PBEsol+SOC gives Sr2HfMoO6 (No. 225) (at the lattice parameters of Ba2HfMoO6) (remark: doubtful: the cells may be in different spin or electronic states, so their differences needn't come from the stated change) a density of states within about 0.2 eV of the Fermi level of 0.393 states/eV per atom.
r2SCAN-L predicts that Y3NiAl5 (No. 189) has a density of states within about 0.2 eV of the Fermi level of 0.324 states/eV per atom.
optB88-vdW predicts that BaSrSn (No. 129) (at the lattice parameters of BaCaSn) has a density of states within about 0.2 eV of the Fermi level of 0.057 states/eV per atom.
r2SCAN gives HfRh2Al (Fm-3m) a density of states within about 0.2 eV of the Fermi level of 0.740 states/eV per atom and a mean Fermi velocity of 3.635 10⁵ m/s.